First-principles data

compound & space group & system & expt. & theory & remark & formation energy [eV/atom] \\
\hline
titanium tin oxide Ti₂Sn₃O₁₀ & P2₁ & - & - & r2SCAN meta-GGA & - & -2.43 \\
CdSb2 & I4122 & - & - & r2SCAN+rVV10 & - & -0.04 \\
titanium nickel germanide TiNiGe & R3m & - & - & r2SCAN meta-GGA & - & -0.71 \\
thallium mercury sulfide Tl₂HgS₂ & Pnnm & - & - & r2SCAN meta-GGA & - & -0.34 \\
CuAgIn4 & I4/mcm & - & - & r2SCAN meta-GGA & - & -0.03 \\
sodium calcium iridium chloride Na₂CaIrCl₈ & P2/m & - & - & r2SCAN+rVV10 & - & -1.64 \\
barium gold arsenide Ba₂AuAs & R3̄m & - & - & BEEF-vdW & - & -1.04 \\
Pd-Pt-Ga compound Pd₅Pt₄Ga₄ & I4/m & - & - & r2SCAN meta-GGA & - & -0.56 \\
zinc palladium gold oxide ZnPd₂AuO₆ & Cmmm & - & - & r2SCAN meta-GGA & - & -0.64 \\
Rb3ThSbO6 & R-3c & - & - & r2SCAN meta-GGA & - & -2.23 \\
GeSiB₅ & Cm & - & - & r2SCAN+rVV10 & - & 0.00 \\
Hf-Pd-Al-Sn compound Hf₆Pd₈Al₃Sn₃ & P4̄m2 & - & - & r2SCAN meta-GGA & - & -0.76 \\
potassium sodium silver chloride KNa₂Ag₃Cl₆ & C2/m & - & - & r2SCAN+rVV10 & - & -1.40 \\
Sc2TeS & P4/mmm & - & - & r2SCAN-L & - & -1.44 \\
strontium iridium silicide SrIr₃Si₂ & P6/mmm & - & - & r2SCAN meta-GGA & - & -0.82 \\
Zr-Rh-Fe-Ni compound Zr₈Rh₂FeNi & P422 & 1 + 1 superlattice & - & LAK & doubtful: it includes the strain energy of another functional's geometry & -0.25 \\
La2RhP & Amm2 & - & - & r2SCAN meta-GGA & - & -1.19 \\
La2Ni16Ga & R3m & - & - & r2SCAN meta-GGA & - & -0.17 \\
zinc copper phosphide ZnCuP & P6̄2m & - & - & r2SCAN meta-GGA & - & -0.01 \\
tungsten silicide W₅Si₂ & R3̄m & - & - & r2SCAN meta-GGA & - & 0.19 \\
niobium cobalt indium antimonide Nb₂Co₂InSb & I4̄2d & - & - & r2SCAN meta-GGA & - & -0.26 \\
NaBO₂ & R3̄c & on the r2SCAN structure & formation enthalpy -977 kJ/mol (298 K) & RPA & - & -2.50 \\
strontium hafnium niobium oxide Sr₂HfNbO₆ & P4/mmm & - & - & r2SCAN+rVV10 & doubtful: it includes the strain energy of another functional's geometry & -3.47 \\
Mo2RhIr & Pmm2 & - & - & r2SCAN meta-GGA & - & -0.27 \\